| Compound | Symmetry | Functional | Bulk modulus B0 [GPa] |
|---|---|---|---|
| SrSiAs2 | I-42d, No. 122 | PBEsol | 49 |
| Er4Sb3 | I-43d | r2SCAN+rVV10 | 77 |
| VSiO3 | R-3, No. 148 | r2SCAN+U | 228 |
| PaFe4B | P6/mmm | r2SCAN | 166 |
| molybdenum sulfide selenide | P-3m1, No. 164 | r2SCAN+rVV10 | 51 |
| AuCsBr6 | P-1, No. 2 | r2SCAN+rVV10 | 13 |
| Ga2Ti6S | Fm-3m, No. 225 | r2SCAN | 122 |
| FeTi5Sb3 | P63/mcm, No. 193 | r2SCAN | 122 |
| TiGeSe | P4/nmm, No. 129 | r2SCAN+rVV10 | 117 |
| TlLiCa3O4 | Cm | PBEsol | 58 |
| Zn4Ti5Hf | P4/mmm, No. 123 | r2SCAN | 121 |
| Ta2Nb2VN5 | P3m1 | PET-OMAD-S (machine-learned potential) | 310 |
| Ga3IrLa3Si2 | P-62m, No. 189 | r2SCAN | 81 |
| VMnSrO5 | C2/c, No. 15 | r2SCAN+U | 99 |
| CaPtSn | P-62m | PET-OMat-S (machine-learned potential) | 78 |
| RuMg2Sc3 | P4/mmm, No. 123 | r2SCAN | 65 |
| Sc3In7 | C2/m | r2SCAN | 67 |
| Ca8PN4 | F-43m, No. 216 | r2SCAN | 52 |
| Mg3CaSiN4 | I41/a, No. 88 | r2SCAN | 129 |
| Ga4Pt2CaBa | Amm2, No. 38 | r2SCAN | 63 |
| PtYGd | Pnma, No. 62 | r2SCAN+rVV10 | 75 |
| Na4Cr2O8·3H2O | Fdd2, No. 43 | r2SCAN | 35 |
| SnZnK2Se4 | I-42m, No. 121 | PBEsol | 24 |
| Rh4Ni2Sc2C | I4/mmm, No. 139 | r2SCAN | 205 |